Computed values

Compound  Space group  Theory  Remark  Magnetic moment [μB per formula unit]
Al2O13V4  C2/m, monoclinic  hybrid DFT (HSE06)  -  0.00
S3SeVZr  Pm, monoclinic  MS-B86bl  another spin order may be lower  1.03
spinel tricobalt tetraselenide  -  DFT (r2SCAN)  -  0.00
CrHfTe4  P2/m, monoclinic  r2SCAN+rVV10  the magnetic order is undecided  2.6
LiLuTe2  P6_3mc, hexagonal  r2SCAN+rVV10  -  0.00
O8Th3Zr  R-3m, rhombohedral  DFT (r2SCAN)  -  0.00
C4S6  P2_1/c, monoclinic  r2SCAN+rVV10  -  0.00
AcCrOTe2  C2/m, monoclinic  DFT (r2SCAN)  -  0.00
indium(II) sulfide (InS)  R3m, rhombohedral  HSE06+D3  -  0.00
Ag14Co17Mn4O42  P3, trigonal  r2SCAN+U+rVV10  the magnetic order is undecided  13.00
FeIr3Ni3Pt  P-4m2, tetragonal  DFT (PBE)  another spin order may be lower  3.36
Fr2CdNiF6  Fm-3m  r2SCAN+U  -  0.00
Ir7Sn6  P-62m, hexagonal  DFT (PBE)  -  0.00
V5Mo2Cr  Pbam  DFT (r2SCAN)  -  0.00
Li3Nb3TeO12  P1  DFT (r2SCAN)  -  0.00
FeF4  Cmmm  hybrid DFT (HSE06)  not the ground state  0.00
As6SiZr7  R-3, rhombohedral  DFT (r2SCAN)  -  0.00
BPt2  P6_3/mmc, hexagonal  PBE0  -  0.21
beta-potassium silyl  -  r2SCAN+rVV10  -  0.00
CoSi2TiZr  I-4m2, tetragonal  revPBE  another spin order may be lower  1.16
CdZnAsCl  Pna21  DFT (r2SCAN)  -  0.00
K2Ti3Sb2Te2  P-3m1  r2SCAN+rVV10  the magnetic order is undecided  1.16
Ca3GeN  Pm-3m  DFT (r2SCAN)  the magnetic order is undecided  0.49
GdGe2LiPt  I-4m2, tetragonal  r2SCAN+SOC  another spin order may be lower  7.10